Computed values

Calculations on NaAg3TiS4 (sodium silver titanium sulfide) (space group P-43m, no. 215) with DFT (r2SCAN) yield a calculated E_g (direct) of 2.07 eV. Calculations on tetragonal Na3SbS4 (space group P-42_1c, no. 114) with hybrid DFT (HSE06) yield a calculated E_g (direct) of 3.17 eV.